We ran DFT (r2SCAN) on a (011)-oriented Ba3Pb2(BO3)3Br surface (C222_1, No. 20) and found that its surface energy per unit area is 0.6 J/m².